Simulation summary

Within r2SCAN, orthorhombic Ag1 Cu1 In2 S8 Sn2 (space group Imm2) is found to have a volume of the unit cell of 608.7 Å³, a number of formula units Z of 2 and a volume per atom of 21.74 Å³.

Within PET-OMat-S (machine-learned potential), monoclinic Ca2 Mg1 Mo1 O6 (space group C2/m) is found to have a volume of the unit cell (Z = 2) of 238.6 Å³.

Within optB88-vdW, akimotoite (magnesium metasilicate) is found to have a volume of the unit cell (hexagonal axes) of 268.8 Å³ and a number of formula units Z of 6.

Within r2SCAN, orthorhombic I2 O1 Sr2 (space group Ibam) is found to have a volume of the unit cell of 643.4 Å³ and a number of formula units Z of 4.

orthorhombic strontium nitride fluoride (space group Pnma) was studied in r2SCAN, where its volume of the unit cell equals 299.5 Å³, its number of atoms in the cell equals 16 and its volume per atom equals 18.72 Å³.

Within PBE, hexagonal Ag3 Ga2 Li3 (space group P-6m2) is found to have a volume of the unit cell (Z = 1) of 131.1 Å³.

orthorhombic Cu1 Hf1 In1 Se3 (space group Cmcm) was studied in r²SCAN+rVV10, where its volume of the unit cell (Z = 4) equals 543.4 Å³.

Within HSEsol, hexagonal B2 Ge1 Mo4 Sn1 (space group P-6m2) is found to have a volume of the unit cell of 110.3 Å³, a number of formula units Z of 1 and a volume per atom of 13.78 Å³.

Within r2SCAN, orthorhombic Cu1 Si4 (space group Ccce) is found to have a volume of the unit cell (Z = 4) of 289.5 Å³.

tetragonal Al1 V8 (space group I4/mmm) was studied in PBEsol, where its volume of the unit cell (Z = 2) equals 240.0 Å³ and its volume per atom equals 13.33 Å³.

Pb3Hg5Se8 (space group P3m1) was studied in PBEsol, where its volume of the unit cell (16 atoms) equals 514.5 Å³ and its volume per atom equals 32.15 Å³.

monoclinic Bi1 I8 Nb1 (space group C2/m) was studied in PET-OMat-S+D3(BJ) (machine-learned potential), where its volume of the unit cell equals 779.0 Å³ and its number of formula units Z equals 2.